DFT results

Within r2SCAN, CuSrSbOSe₂ (space group P2₁/m) is found to have an energy above the hull (EAH) of 0.0 meV atom⁻¹, a crystal binding energy relative to isolated atoms of 3.99 eV per atom, a calculated density of 5.82 g/cm^3 and a ΔHf (incl. SOC) of -1.298 eV per atom.

SiSb (space group C2/m) was studied in r²SCAN+rVV10, where its energy above the hull (EAH) equals 105 meV atom⁻¹, its crystal binding energy relative to isolated atoms equals 3.70 eV per atom, its calculated density equals 4.44 g/cm^3 and its ΔHf (incl. SOC) equals 0.108 eV per atom.

Al₄CaSi₂O₁₁ (space group Cc) was studied in r2SCAN, where its energy above the hull (EAH) equals 77 meV atom⁻¹, its crystal binding energy relative to isolated atoms equals 6.36 eV per atom and its calculated density equals 3.91 g/cm^3.

Au₂CuF₁₂ (space group C2/c) was studied in r²SCAN+U, where its energy above the hull (EAH) equals 0.0 meV atom⁻¹, its calculated density equals 5.89 g/cm^3 and its ΔHf (incl. SOC) equals -1.236 eV per atom.

CaSb₂Te₄ (space group R3̄m) was studied in r²SCAN+rVV10, where its energy above the hull (EAH) equals 39 meV atom⁻¹, its crystal binding energy relative to isolated atoms equals 3.15 eV per atom, its calculated density equals 5.72 g/cm^3 and its ΔHf (incl. SOC) equals -0.593 eV per atom.

Within r²SCAN+rVV10, BiSrK (space group Pnma) is found to have an energy above the hull (EAH) of 0.0 meV atom⁻¹, a crystal binding energy relative to isolated atoms of 2.69 eV per atom, a calculated density of 4.53 g/cm^3 and a ΔHf (incl. SOC) of -0.866 eV per atom.

Li3CuTe2 (space group Ibam) was studied in r2SCAN, where its energy above the hull (EAH) equals 51 meV atom⁻¹, its crystal binding energy relative to isolated atoms equals 3.06 eV per atom, its calculated density equals 4.52 g/cm^3 and its ΔHf (incl. SOC) equals -0.857 eV per atom.

Within r²SCAN+U, CoBiF₅ (space group C2/c) is found to have an energy above the hull (EAH) of 65 meV atom⁻¹, a calculated density of 5.51 g/cm^3 and a ΔHf (incl. SOC) of -2.362 eV per atom.

Experiment gives Li4SnSe4 (Pnma) a density of 3.791 g/cm³ (orthorhombic, single crystal, calculated from X-ray cell). Within r2SCAN, Li4SnSe4 (space group Pnma) is found to have an energy above the hull (EAH) of 0.0 meV atom⁻¹, a crystal binding energy relative to isolated atoms of 3.31 eV per atom, a calculated density of 3.71 g/cm^3 and a ΔHf (incl. SOC) of -1.118 eV per atom.

Within r²SCAN+rVV10, AgCs₅Sb₂ (space group R3̄m) is found to have an energy above the hull (EAH) of 0.0 meV atom⁻¹, a crystal binding energy relative to isolated atoms of 2.13 eV per atom, a calculated density of 4.72 g/cm^3 and a ΔHf (incl. SOC) of -0.553 eV per atom.

Pm₂GeI₂ (space group P3̄m1) was studied in r²SCAN+rVV10 (remark: 4f levels left out), where its energy above the hull (EAH) equals 0.0 meV atom⁻¹, its calculated density equals 5.90 g/cm^3 and its ΔHf (incl. SOC) equals -1.435 eV per atom.

Measurements on HfSe2 (P-3m1) find a density of 7.46 g/cm³. Within r²SCAN+rVV10, HfSe₂ (space group R3̄m) is found to have an energy above the hull (EAH) of 9 meV atom⁻¹, a crystal binding energy relative to isolated atoms of 5.57 eV per atom, a calculated density of 7.20 g/cm^3 and a ΔHf (incl. SOC) of -1.535 eV per atom.